DFT results

Calculations on cubic FeAu2Ga (space group #225) with PBEsol+DMFT (remark: not the ground state) yield a computed band-gap energy of 0.00 eV.

Calculations on monoclinic AgSnAsTe3 (space group #11) with HSE06 + spin-orbit coupling yield an undoped Seebeck coefficient at 300 K in the density-of-states scattering model of -257 μV/K, an undoped Seebeck coefficient at 600 K in the density-of-states scattering model of -194 μV/K and an undoped Seebeck coefficient at 900 K in the density-of-states scattering model of -162 μV/K.